First-principles data

We ran DFT-r2SCAN on Ta4NbCr (space group P4/mmm) and found that its L* value is 77, its a* (CIELAB colour) is -1, its b* is 0.00 and its C*ab is 1.

We ran DFT-r2SCAN on Mg5In2Ga2 (space group Cmce) and found that its L* value is 91, its a* (CIELAB colour) is 0.00, its b* is 0.00 and its C*ab is 0.00.

We ran r2SCAN+rVV10 on the niobium iridium selenide Nb2IrSe6 (space group C2/m) and found that its L* value is 67, its a* (CIELAB colour) is -1, its b* is -3 and its C*ab is 3.

We ran DFT-r2SCAN on LiDySn (space group P63mc) and found that its L* value is 76, its a* (CIELAB colour) is 0.00, its b* is 11 and its C*ab is 11.

We ran DFT-r2SCAN on SrIrPdGa2 intermetallic (space group I-4m2) and found that its L* value is 81, its a* (CIELAB colour) is -3, its b* is 10 and its C*ab is 11.

We ran DFT-r2SCAN on Hf3Rh4 intermetallic (space group R-3) and found that its L* value is 74, its a* (CIELAB colour) is 3, its b* is 3 and its C*ab is 4.

When UNH (space group R-3m) is calculated with DFT-r2SCAN, the L* value is 50, the a* (CIELAB colour) is 3, the b* is -6 and the C*ab is 7.

When SrMg3Ir2 intermetallic (space group P6/mmm) is calculated with DFT-r2SCAN, the L* value is 78, the a* (CIELAB colour) is -1, the b* is 2 and the C*ab is 2.

We ran DFT-r2SCAN on NiPd2Pt2 (space group I4/mmm) and found that its L* value is 87, its a* (CIELAB colour) is 1, its b* is 4 and its C*ab is 4.

We ran DFT-r2SCAN on the strontium rhodium arsenide SrRh5As2 (space group Immm) and found that its L* value is 80, its a* (CIELAB colour) is -1, its b* is 3 and its C*ab is 3.

When AgGa2 intermetallic (space group P4/mmm) is calculated with DFT-r2SCAN, the L* value is 87, the a* (CIELAB colour) is -1, the b* is -3 and the C*ab is 3.

We ran DFT-r2SCAN on La3Pd4Zn4 intermetallic (space group Immm) and found that its L* value is 78, its a* (CIELAB colour) is 2, its b* is 8 and its C*ab is 9.

When MgPd2CuGa2 (space group P-3m1) is calculated with DFT-r2SCAN, the L* value is 77, the a* (CIELAB colour) is 5, the b* is 2 and the C*ab is 5.

We ran DFT-r2SCAN on SrIn5Al intermetallic (space group P4/mmm) and found that its L* value is 89, its a* (CIELAB colour) is 1, its b* is 4 and its C*ab is 4.

When La3RhPd2Sn3 intermetallic (space group P-62m) is calculated with DFT-r2SCAN, the L* value is 75, the a* (CIELAB colour) is 1, the b* is 1 and the C*ab is 2.

We ran DFT-r2SCAN on the magnesium platinum germanide Mg2PtGe (space group P21/m) and found that its L* value is 73, its a* (CIELAB colour) is 8, its b* is -2 and its C*ab is 9.

We ran DFT-r2SCAN on the palladium zinc silicide Pd2ZnSi2 (space group C2/m) and found that its L* value is 79, its a* (CIELAB colour) is 1, its b* is 4 and its C*ab is 4.

When the copper gold silicide CuAuSi (space group Fmmm) is calculated with DFT-r2SCAN, the L* value is 82, the a* (CIELAB colour) is -2, the b* is 3 and the C*ab is 4.

When ZrPdPtZn intermetallic (space group I-4m2) is calculated with DFT-r2SCAN, the L* value is 77, the a* (CIELAB colour) is -2, the b* is 2 and the C*ab is 3.

We ran r2SCAN+rVV10 on BaPdBi2 (space group Cmmm) and found that its L* value is 74, its a* (CIELAB colour) is 2, its b* is 6 and its C*ab is 6.

We ran DFT-r2SCAN on Mg2RhAu5 intermetallic (space group Pbam) and found that its L* value is 82, its a* (CIELAB colour) is 3, its b* is 0.00 and its C*ab is 3.

We ran DFT-r2SCAN on Ti2Rh2Au (space group P4/mbm) and found that its L* value is 78, its a* (CIELAB colour) is 1, its b* is 2 and its C*ab is 2.

We ran r2SCAN+rVV10 on the barium zirconium selenide BaZr4Se8 (space group R-3m) and found that its L* value is 65, its a* (CIELAB colour) is -12, its b* is 16 and its C*ab is 20.

When FeB (space group I41/amd) is calculated with DFT-r2SCAN, the L* value is 75, the a* (CIELAB colour) is -1, the b* is 1 and the C*ab is 1.

We ran DFT-r2SCAN on Sr2Pt5Ge4 (space group Fmmm) and found that its L* value is 75, its a* (CIELAB colour) is 1, its b* is 7 and its C*ab is 7.

When MgNi2Al3 intermetallic (space group P4/mmm) is calculated with DFT-r2SCAN, the L* value is 79, the a* (CIELAB colour) is 0.00, the b* is 2 and the C*ab is 2.

We ran DFT-r2SCAN on Hf3In3Al2 intermetallic (space group P-62m) and found that its L* value is 77, its a* (CIELAB colour) is 0.00, its b* is -1 and its C*ab is 1.

When Sc5Al2Bi intermetallic (space group I4/mcm) is calculated with DFT-r2SCAN, the L* value is 73, the a* (CIELAB colour) is 5, the b* is 5 and the C*ab is 7.

When LaCF (space group C2/m) is calculated with DFT-r2SCAN, the L* value is 63, the a* (CIELAB colour) is 2, the b* is 19 and the C*ab is 20.

When MnNi4Pt4 intermetallic (space group I4/mmm) is calculated with DFT-r2SCAN, the L* value is 83, the a* (CIELAB colour) is 2, the b* is 2 and the C*ab is 2.

We ran DFT-r2SCAN on Ca4In2Ga intermetallic (space group R-3m) and found that its L* value is 82, its a* (CIELAB colour) is 1, its b* is 4 and its C*ab is 4.

We ran DFT-r2SCAN on Cu2Au2Ga intermetallic (space group Cmc21) and found that its L* value is 84, its a* (CIELAB colour) is 0.00, its b* is 4 and its C*ab is 4.